First-principles data

| compound | space group | measured | theory | result |
|---|---|---|---|---|
| AgBiPd6 | P4/mmm | - | r2SCAN | energy above the convex hull 9 meV atom⁻¹; atomization energy per atom 3.88 eV/atom; total DOS at the Fermi energy 0.65 per eV per atom; γ_bare 12.24 mJ/(mol K²); density 12.16 g/cm3; E_form (SOC) -0.124 eV/atom |
| In3SrY2 | P4/mmm | - | r2SCAN | energy above the convex hull 20 meV atom⁻¹; atomization energy per atom 3.45 eV/atom; total DOS at the Fermi energy 0.60 per eV per atom; γ_bare 8.46 mJ/(mol K²); density 5.90 g/cm3 |
| Co3N | P6_322 | Co3N (hexagonal close-packed): density 7.92 g/cm³ | r2SCAN | energy above the convex hull 174 meV atom⁻¹; atomization energy per atom 4.57 eV/atom; total DOS at the Fermi energy 0.43 per eV per atom; γ_bare 4.00 mJ/(mol K²); density 8.19 g/cm3 |
| FeIr2Zn | P4/mmm | - | r2SCAN | energy above the convex hull 10 meV atom⁻¹; atomization energy per atom 5.33 eV/atom; total DOS at the Fermi energy 0.25 per eV per atom; γ_bare 2.36 mJ/(mol K²); density 15.53 g/cm3; E_form (SOC) -0.214 eV/atom |
| Bi2O19Ta6 | P6_3/mcm | - | r2SCAN | energy above the convex hull 37 meV atom⁻¹; atomization energy per atom 6.59 eV/atom; total DOS at the Fermi energy 0.011 per eV per atom; γ_bare 0.8 mJ/(mol K²); density 8.65 g/cm3; E_form (SOC) -2.609 eV/atom |
| Ba2Ga3Mg5 | Ibam | - | r2SCAN | energy above the convex hull 55 meV atom⁻¹; atomization energy per atom 2.38 eV/atom; total DOS at the Fermi energy 0.61 per eV per atom; γ_bare 14.3 mJ/(mol K²); density 3.67 g/cm3 |
| Au2Bi6Pd | P2_1/c | - | r2SCAN+rVV10 | energy above the convex hull 67 meV atom⁻¹; atomization energy per atom 3.05 eV/atom; total DOS at the Fermi energy 0.48 per eV per atom; γ_bare 10.26 mJ/(mol K²); density 12.19 g/cm3; E_form (SOC) 0.020 eV/atom |
| CaO3Ru | R-3c | CaO3Ru (Pnma): Sommerfeld coefficient 84 mJ/(mol K²) (polycrystal, specific heat) | r2SCAN | energy above the convex hull 30 meV atom⁻¹; atomization energy per atom 5.43 eV/atom; total DOS at the Fermi energy 0.33 per eV per atom; γ_bare 3.90 mJ/(mol K²); density 5.50 g/cm3 |